[r2SCAN meta-GGA] cubic Y3InN4 in #221: unit-cell volume = 114.0 Å³, number of atoms in the cell = 8
[r2SCAN meta-GGA] L12 TiAl3: unit cell volume = 61.92 Å³, number of formula units Z = 1, volume per atom = 15.48 Å³
[r2SCAN+U] triclinic CuU3O10 in #2: conventional cell volume (14 atoms) = 206.4 Å³
[r2SCAN+rVV10] tetragonal MoIr in #123: unit cell volume (Z = 1) = 29.45 Å³
[r2SCAN+rVV10] trigonal YAuTeS in #156: unit cell volume (4 atoms) = 106.8 Å³
[r2SCAN meta-GGA] tetragonal Sr2PdH2O2 in #139: cell volume V (Z = 2) = 178.9 Å³, volume per atom = 12.78 Å³
[DFT (PBE)] orthorhombic ScNiGe in #62: unit cell volume = 188.6 Å³, number of atoms in the cell = 12, volume per atom = 15.72 Å³
[r2SCAN meta-GGA] trigonal Cs2KYNb2O8 in #156: cell volume (Z = 1) = 274.0 Å³